Calculated properties

| crystal | space group | system | theory | remark | result | experiment |
|---|---|---|---|---|---|---|
| Cl as an interstitial at the interface of In0.5Ga0.5As on InP(001) | - | 1.43×10¹⁴ per cm² | HSE06 | a nearly equal site gives another shift | energy difference, bulk interstitial in InP minus principal interface site 0.55 eV; energy change on moving from the main interface site to an interstitial site in the interface 0.00 eV; energy difference, bulk interstitial in In0.5Ga0.5As minus principal interface site -0.16 eV | - |
| Sc2Te3 | #163 | electrons | HSE06+SOC | - | S (300 K, doping 1e+18 cm⁻³) -644 μV/K; S (300 K, doping 1e+19 cm⁻³) -447 μV/K; S (300 K, doping 1e+20 cm⁻³) -253 μV/K; S (300 K, doping 1e+21 cm⁻³) -69 μV/K | - |
| CoIrLa4 | #65 | - | r²SCAN | - | interband imaginary permittivity ε″ at 3 eV 11; interband imaginary permittivity ε″ at 5 eV 5.4 | - |
| Cl7Cs2Nb3O5 | #15 | - | r2SCAN+rVV10 | - | elastic stiffness constant C11 37.3 GPa; elastic stiffness constant C12 17.0 GPa; elastic stiffness constant C13 15.4 GPa; elastic stiffness constant C22 106 GPa; elastic stiffness constant C23 43.0 GPa; elastic stiffness constant C33 79.5 GPa | - |
| Ge | #96 | shear strain of +1.12% between the [110] and [001] directions | PBEsol | without LO-TO splitting | highest phonon wavenumber at q = 0 (without LO–TO splitting) 283 cm^-1 | unstrained Ge (diamond, Fd-3m): highest zone-centre phonon 300.7 cm⁻¹ (single crystal, 298 K, Raman scattering) |
| Nd2NCl3 | Pbcn | - | r²SCAN | - | main component Vzz of the EFG tensor at N -0.91 ×10²¹ V/m²; nitrogen electric field gradient (EFG) asymmetry parameter 0.43; magnitude of CQ(N) 0.452 MHz; highest nuclear quadrupole resonance frequency of nitrogen 0.388 MHz | - |
| AlGe2Ru3Sc3 | #189 | - | r²SCAN | - | K0 156 GPa | - |
| AgAlPbS4 | #5 | - | PBEsol | - | computed VBM–CBM gap 0.00 eV | - |
| As2PSc4Se | #10 | - | v2-sregTM | - | DOS within ~0.4 eV of EF 0.281 states/eV per atom | - |
| AuC3Ta4 | #194 | - | r²SCAN | - | shear elastic modulus 122 GPa; Young's modulus of elasticity 317 GPa; Poisson's ratio σ 0.31; crystal density 15.4 g cm⁻³; bulk modulus (K) 271 GPa | - |
| rhombohedral Sb | #166 | dilute Ga solute | r2SCAN+rVV10 | it replaces Sb | E_sol relative to the pure solute element 0.21 eV; ΔH_soln (at solute saturation) 0.63 eV; relaxation volume ΔV_rel -13.0 Å³ per solute atom | - |
| Cr3F8In2 | #2 | - | r2SCAN+U+rVV10 | - | elastic stiffness constant C11 49.7 GPa; elastic stiffness constant C12 14.0 GPa; elastic stiffness constant C13 8.8 GPa; elastic stiffness constant C22 27.4 GPa; elastic stiffness constant C23 9.9 GPa; elastic stiffness constant C33 22.1 GPa | - |
| ScZn12(100) | #139 | - | r²SCAN | - | surface energy 1.12 J m⁻² | - |
| Tb3GaS2 | Immm | - | HSE06 | 4f moments left out | net magnetic moment μ 0.00 μ_B/atom | - |
| CoCr2GeO6 | #146 | - | r2SCAN+U | - | valence-band effective DOS at 300 K 1.6e+21 cm^-3; VB1–VB2 splitting in the spin channel of the VBM 0.00 eV; energy separation between the spin-up and spin-down valence-band maxima 0.48 eV | - |
| Al3F20Li6Ta | #35 | - | r²SCAN | - | crystal density 3.64 g cm⁻³; energy relative to competing phases 72 meV atom⁻¹; crystal binding energy relative to isolated atoms 4.99 eV/atom | - |